Computed values

Q: What does PBEsol give for Ba2CdB2O6 in C2/m (ε_[010] = +3%, uniaxial)?
A: The softest optical mode frequency at q = 0 (negative if unstable) is 80.75 1/cm, the ε_∞ (isotropic average) is 3.681 and the mean long-wavelength refractive index is 1.919.

Task: estimate the PET-OMAD-S (machine-learned potential) result for Mg2Hg2BeZn3S8 in Pm.
Answer: softest optical mode frequency at q = 0 (negative if unstable) 14.13 1/cm

Task: estimate the MACE-MPA-0+D3(BJ) (machine-learned potential) result for C2H2O4 in P21/c (at 2 GPa) (remark: doubtful: it relaxed to a cell whose proportions differ from the given one's by over 8%).
Answer: softest optical mode frequency at q = 0 (negative if unstable) 31.06 1/cm

Q: What does r2SCAN give for GaAl4P3As2 in R3m?
A: The softest optical mode frequency at q = 0 (negative if unstable) is 58.14 1/cm.

Q: What does LDA give for gamma titanium aluminide (+2.4% shear deformation between [001] and [110])?
A: The softest optical mode frequency at q = 0 (negative if unstable) is 268.3 1/cm.

Task: estimate the PET-MAD-S 1.6 (machine-learned potential) result for RbK2NaCl4 (rubidium potassium sodium chloride) in P2/m.
Answer: softest optical mode frequency at q = 0 (negative if unstable) 56.45 1/cm

Q: What does r2SCAN+rVV10 give for 1T-SiTe2 in P-3m1 (-1.2% biaxial strain in the (0001) plane)?
A: The softest optical mode frequency at q = 0 (negative if unstable) is 85.19 1/cm.

Q: What does HSE06 give for MgTi2Rh in P4mm (at 6 GPa)?
A: The softest optical mode frequency at q = 0 (negative if unstable) is 172.0 1/cm.